Computed values

formula; symmetry; functional; remark; result
CoFeSiTi; R-3m; r2SCAN meta-GGA; -; "unit-cell volume (hexagonal axes, Z = 6) 277.0 Å³; volume per atom 11.54 Å³"
N2NbTi; Imma; DFT (PBE); -; "unit-cell volume 327.0 Å³; number of formula units Z 8; volume per atom 10.22 Å³"
Si4SrY3; Cm; PET-OMAD-S (machine-learned potential); -; unit-cell volume (16 atoms) 354.1 Å³
cubic CoSe2; -; r2SCAN+rVV10; -; "unit-cell volume 200.6 Å³; number of formula units Z 4"
MgP2Sn; P21/c; r2SCAN meta-GGA; -; "unit-cell volume 437.4 Å³; number of formula units Z 4"
B1 OZn; -; rigid-ion Morse (force field); -; "unit-cell volume 72.43 Å³; number of formula units Z 4"
Y2SbTe; R-3m; r2SCAN meta-GGA; -; "unit-cell volume (hexagonal axes) 356.8 Å³; number of formula units Z 3"
Ag6AlEu2Ga3; P-6m2; PET-OMat-S (machine-learned potential); -; unit-cell volume (12 atoms) 250.6 Å³
ordered Ga0.5Al0.5Sb; R3m; DFT (PBE); -; unit-cell volume (hexagonal axes, 12 atoms) 361.9 Å³
Pb2Ti3O8; C2/m; r2SCAN meta-GGA; -; "unit-cell volume 361.0 Å³; number of formula units Z 2"
Ag2(NH3)(N5)2; P21/c; r2SCAN meta-GGA; -; "unit-cell volume 770.6 Å³; number of atoms in the cell 64"
AsCl5; Pmmn; r2SCAN+rVV10; -; "unit-cell volume 328.4 Å³; number of atoms in the cell 12; volume per atom 27.37 Å³"
beta-CuI; P-3m1; rVV10; -; "unit-cell volume 108.7 Å³; number of atoms in the cell 4; volume per atom 27.18 Å³"
Al2AsGaP2; P3m1; PBE+D3(BJ); -; "unit-cell volume (Z = 1) 127.0 Å³; volume per atom 21.16 Å³"
MgS3Zn2; Cmc21; r2SCAN meta-GGA; -; unit-cell volume (Z = 4) 493.8 Å³
PbZnTe2; R-3m; SevenNet-0 (machine-learned potential); -; unit-cell volume (hexagonal axes, 12 atoms) 352.6 Å³
chalcopyrite AuInS2; -; TM; -; unit-cell volume (Z = 4) 382.2 Å³
H2Na2Te; C2/c; PBEsol+D3(BJ); -; unit-cell volume (Z = 4) 363.6 Å³
Ga2In6STe7; Amm2; r2SCAN meta-GGA; -; unit-cell volume (32 atoms) 1002 Å³
Fe3Mo5N8; C2/m; r2SCAN meta-GGA; -; "unit-cell volume (Z = 2) 313.9 Å³; volume per atom 9.810 Å³"
AuNaSe; Cmcm; DFT-LDA; doubtful: it relaxed to a cell whose proportions differ from the given one's by over 8%; "unit-cell volume 272.0 Å³; number of atoms in the cell 12"
SSeZn2; I-42d; Stillinger-Weber (force field); -; "unit-cell volume 343.7 Å³; number of formula units Z 4"
InMgPtRh; F-43m; rSCAN; -; "unit-cell volume 258.2 Å³; number of formula units Z 4; volume per atom 16.14 Å³"
AlNi4; I4/m; r2SCAN meta-GGA; -; unit-cell volume (Z = 2) 108.6 Å³
BiLaO2Se; I4mm; DFT (PBEsol); -; "unit-cell volume 189.4 Å³; number of formula units Z 2"
AsGaInSb; P4mm; HSE06 hybrid DFT; -; "unit-cell volume 104.0 Å³; number of atoms in the cell 4"
AuNaO2; Cmcm; WC; -; "unit-cell volume 241.7 Å³; number of formula units Z 4"
CdHgSeTe; R3m; DFT-LDA; -; "unit-cell volume (hexagonal axes) 361.3 Å³; number of formula units Z 3; volume per atom 30.11 Å³"
Mo4Nb3Ta4VW4; Amm2; r2SCAN meta-GGA; -; unit-cell volume (32 atoms) 527.8 Å³
HfO4W; Cmmm; MACE-MPA-0 (machine-learned potential); doubtful: it relaxed to a cell whose proportions differ from the given one's by over 8%; unit-cell volume (Z = 2) 152.1 Å³
TeS; P3121; r2SCAN+rVV10; -; unit-cell volume (6 atoms) 171.7 Å³
AlB2-type B2Sc; P6/mmm; DFT-LDA; -; "unit-cell volume (Z = 1) 28.70 Å³; volume per atom 9.566 Å³"